Simulation summary

BaSrGe [F-43m] by PET-OMAD-S (machine-learned potential) → unit-cell volume (Z = 4) 465.3 Å³
BaVAsO6 [P312] by DFT-r2SCAN → volume of the conventional unit cell (9 atoms) 123.9 Å³